monoclinic Ca2TiO(PO4)2 (space group #9) by r²SCAN (remark: signs depend on the cell's orientation) -> piezoelectric coefficient d31 2.1 pC/N, piezoelectric coefficient d32 3.5 pC/N, piezoelectric coefficient d33 -16.6 pC/N, piezoelectric coefficient d35 0.7 pC/N
Ge in place of Si at the interface of Al(001) on Si(001), 1.69×10¹⁴ per cm² by HSE (remark: the contact is strongly strained; an idealized interface; the same calculation in r2SCAN failed its lab check) -> energy difference ΔE for Si-site substitution in bulk-like Si, measured from the main interface site 0.18 eV, substitutional impurity energy in the third atomic plane of silicon, referenced to the principal interface site 0.17 eV, substitutional impurity energy in the first atomic plane of silicon, referenced to the principal interfacial site 0.00 eV
tetragonal FeCu4Zn5 (space group #123) by r²SCAN -> reflectivity at 450 nm 50 %, reflectivity at 550 nm 65 %, reflectivity at 633 nm 72 %, reflectivity at 650 nm 73 %
orthorhombic Ta2WAu (space group #65) by r²SCAN -> Fermi-level density of states 0.51 per eV per atom
(101)-oriented tetragonal LaScSi surface (space group #139), terminated by Sc over La by r²SCAN -> E_vac − EF 2.87 eV
trigonal La6Ti3S14 (space group #143) by r²SCAN -> energy offset ΔE to the next same-spin valence band 0.00 eV
monoclinic Cu2SiS3 by r²SCAN -> high-frequency relative permittivity 8.04, phonon contribution to the static permittivity 1.99, index of refraction 2.83, birefringence δ 0.143, optical reflectivity at photon energies below Eg 0.229, αe 17.5 Å³ per formula unit
hexagonal La3AlTiSe7 (space group #173) by r2SCAN+rVV10 shifted to the HSE06 gap -> RI at 589 nm (polarization ⊥ c) 2.87, refractive index nc at 589 nm 2.15